First-principles data

With learned potential, on a structure that it relaxed and DFT didn't, we obtain for the (100) surface of magnesium copper arsenide Mg3Cu5As4 in Pm, #6 a hydrogen adatom adsorption energy E_ad predicted by an ML potential on its own relaxed structure of -0.25 eV, a MLIP adsorption energy of CH3 (MLIP-relaxed structure) of 0.30 eV and an adsorption energy difference E_ads(H) − E_ads(CH3) from MLIP relaxations of -0.55 eV.
Calculations on the (111) surface of intermetallic MgCuSn in F-43m, #216 with learned potential, on a structure that it relaxed and DFT didn't yield a hydrogen adatom adsorption energy E_ad predicted by an ML potential on its own relaxed structure of -0.31 eV.